BiThTe (space group P4/nmm)
functional: r2SCAN+rVV10
elastic modulus c11: 103 GPa
elastic modulus c12: 72.8 GPa
elastic modulus c13: 44.3 GPa
elastic modulus c33: 127 GPa
elastic modulus c44: 31.0 GPa
elastic modulus c66: 54.3 GPa

Sr2AuRhO6 (space group C2/m)
functional: r²SCAN
elastic modulus c11: 142 GPa
elastic modulus c12: 65.1 GPa
elastic modulus c13: 67.2 GPa
elastic modulus c22: 197 GPa
elastic modulus c23: 121 GPa
elastic modulus c33: 265 GPa

orthorhombic Sr₂Pb₂CuFeO₆ (space group #30)
functional: r2SCAN+U
elastic modulus c11: 178 GPa
elastic modulus c12: 60.0 GPa
elastic modulus c13: 47.1 GPa
elastic modulus c22: 147 GPa
elastic modulus c23: 43.3 GPa
elastic modulus c33: 135 GPa

orthorhombic LaAuSi₂ (lanthanum gold silicide) (space group #63)
functional: r²SCAN
elastic modulus c44: 57.0 GPa
elastic modulus c55: 45.0 GPa
elastic modulus c66: 72.3 GPa

monoclinic CuFe₂(P₂O₇)₂ (space group #14)
functional: r2SCAN+U
elastic modulus c46: 8.9 GPa

rhombohedral Bi₂MgS₄ (bismuth magnesium sulfide) (space group #166)
functional: r2SCAN+rVV10
elastic modulus c11: 102 GPa
elastic modulus c12: 34.2 GPa
elastic modulus c13: 20.0 GPa
elastic modulus c33: 43.5 GPa
elastic modulus c44: 17.6 GPa
elastic modulus c14: 5.5 GPa

Ba2AuSe (space group Cmcm)
functional: r2SCAN+rVV10
elastic modulus c11: 58.0 GPa
elastic modulus c12: 20.0 GPa
elastic modulus c13: 31.7 GPa
elastic modulus c22: 46.9 GPa
elastic modulus c23: 26.2 GPa
elastic modulus c33: 57.3 GPa

monoclinic (N₂H₆)(HPO₃F)₂ (space group #15)
functional: r2SCAN+rVV10
elastic modulus c46: -2.2 GPa

tetragonal BaCa₂Ti₂H₁₄ (barium calcium titanium hydride) (space group #139)
functional: r²SCAN
elastic modulus c11: 98.0 GPa
elastic modulus c12: 31.5 GPa
elastic modulus c13: 37.2 GPa
elastic modulus c33: 126 GPa
elastic modulus c44: 45.8 GPa
elastic modulus c66: 41.7 GPa

Ba2Mg3Ga (space group R-3m)
functional: r²SCAN
elastic modulus c11: 48.6 GPa
elastic modulus c12: 18.1 GPa
elastic modulus c13: 14.1 GPa
elastic modulus c33: 47.7 GPa
elastic modulus c44: 16.0 GPa
elastic modulus c14: 1.0 GPa

MnScInS3 (space group Cmcm)
functional: r²SCAN
elastic modulus c44: 8.5 GPa
elastic modulus c55: 33.4 GPa
elastic modulus c66: 17.4 GPa

(NH4)2Cu3(PO3F)4 (space group P21/c)
functional: r2SCAN+rVV10
elastic modulus c46: -1.3 GPa

orthorhombic Ti-Ru-Ir compound Ti₄RuIr₃ (space group #69)
functional: r²SCAN
elastic modulus c11: 392 GPa
elastic modulus c12: 182 GPa
elastic modulus c13: 137 GPa
elastic modulus c22: 342 GPa
elastic modulus c23: 179 GPa
elastic modulus c33: 414 GPa

triclinic C₁₆H₂₀Cl₂NiO₁₀ (space group #2)
functional: r2SCAN+rVV10
elastic modulus c44: 6.0 GPa
elastic modulus c55: 16.0 GPa
elastic modulus c66: 7.4 GPa
elastic modulus c14: -4.9 GPa
elastic modulus c15: -9.1 GPa
elastic modulus c16: 4.8 GPa

monoclinic GeWO₄ (space group #15)
functional: r2SCAN+U
elastic modulus c44: 48.8 GPa
elastic modulus c55: 62.4 GPa
elastic modulus c66: 2.0 GPa
elastic modulus c15: 0.6 GPa
elastic modulus c25: 1.7 GPa
elastic modulus c35: -0.4 GPa

monoclinic TlZrF₅ (thallium zirconium fluoride) (space group #14)
functional: r²SCAN
elastic modulus c46: -22.8 GPa

quaternary Heusler MnFeCoSi
functional: r²SCAN
elastic modulus c11: 352 GPa
elastic modulus c12: 181 GPa
elastic modulus c44: 178 GPa

orthorhombic Sc₄SbTe₃ (space group #65)
functional: r2SCAN+rVV10
elastic modulus c11: 116 GPa
elastic modulus c12: 19.8 GPa
elastic modulus c13: 70.9 GPa
elastic modulus c22: 165 GPa
elastic modulus c23: 21.1 GPa
elastic modulus c33: 116 GPa

monoclinic Sc₂Pt₂Ga₃Si (scandium platinum gallium silicide) (space group #8)
functional: r²SCAN
elastic modulus c11: 261 GPa
elastic modulus c12: 82.2 GPa
elastic modulus c13: 79.4 GPa
elastic modulus c22: 241 GPa
elastic modulus c23: 123 GPa
elastic modulus c33: 183 GPa

orthorhombic Ba-Ag-In compound BaAgIn₃ (space group #63)
functional: r²SCAN
elastic modulus c11: 64.0 GPa
elastic modulus c12: 43.0 GPa
elastic modulus c13: 29.6 GPa
elastic modulus c22: 70.0 GPa
elastic modulus c23: 36.6 GPa
elastic modulus c33: 67.7 GPa

orthorhombic Sr₂MgP₂ (strontium magnesium phosphide) (space group #36)
functional: r2SCAN+rVV10
elastic modulus c44: 29.6 GPa
elastic modulus c55: 40.4 GPa
elastic modulus c66: 36.6 GPa

tetragonal Rb₂PdSe₁₆ (rubidium palladium selenide) (space group #117)
functional: r2SCAN+rVV10
elastic modulus c11: 35.0 GPa
elastic modulus c12: 15.8 GPa
elastic modulus c13: 14.0 GPa
elastic modulus c33: 28.1 GPa
elastic modulus c44: 6.0 GPa
elastic modulus c66: 11.8 GPa

triclinic Y-Fe-Sn compound YFeSn₂ (space group #2)
functional: r²SCAN
elastic modulus c24: -7.1 GPa
elastic modulus c25: -1.5 GPa
elastic modulus c26: 2.0 GPa
elastic modulus c34: 12.8 GPa
elastic modulus c35: 0.5 GPa
elastic modulus c36: 0.5 GPa

orthorhombic Sc-Cu-Ga compound Sc₆CuGa₅ (space group #65)
functional: r²SCAN
elastic modulus c44: 75.9 GPa
elastic modulus c55: 77.5 GPa
elastic modulus c66: 15.6 GPa